Calculated properties

1. Cu3AgAl4O8 (space group R-3m, rhombohedral): SevenNet-0 (machine-learned potential) unit-cell volume (hexagonal axes) 504.7 Å³, number of formula units Z 3
2. PdCoGe (space group P4/nmm): SevenNet-l3i5 (machine-learned potential) volume of the unit cell (Z = 2) 84.65 Å³
3. Mg16PS15 (space group Fmm2, orthorhombic): r2SCANh conventional cell volume 2917 Å³, number of formula units Z 4, volume per atom 22.79 Å³
4. wurtzite cadmium selenide: DFT-PBE conventional cell volume 119.0 Å³, number of formula units Z 2, volume per atom 29.75 Å³
5. NdNiAl (space group Pnma): DFT-PBEsol unit cell volume (12 atoms) 224.8 Å³
6. antiperovskite Mg3BiN: DFT-r2SCAN volume of the unit cell 84.95 Å³, number of formula units Z 1, volume per atom 16.99 Å³
7. Cs2CdZn2O4 (space group C2/m, monoclinic): DFT (LDA) unit cell volume (Z = 2) 299.9 Å³
8. NiCu2 (space group P-62m): MACE-MPA-0 (machine-learned potential) conventional cell volume (9 atoms) 104.6 Å³